Computed values

- RbTbS2 (R-3m), Cs substituting for Rb, 1 in 7: DFT (PBEsol) lattice constant a 4.042 Å, c-axis lattice parameter 22.82 Å, average distance from the dopant site to its 6 nearest neighbors 3.335 Å, relative change in volume per atom 0.976 %
- BaPd3Ga2 (P6/mmm): DFT (PBEsol) lattice constant a 5.713 Å, c-axis lattice parameter 3.966 Å, ρ_calc 8.828 g/cm³, average nearest-neighbor distance ⟨dNN⟩ 2.699 Å